With r²SCAN with HSE06 band edges, we obtain for the point defect Ti_i in orthorhombic BaTiO3 (space group C222_1, No. 20) a number of unpaired electrons in the +4 charge state of 0.00, a number of unpaired electrons in the +3 charge state of 1 and a number of unpaired electrons in the +2 charge state of 0.00.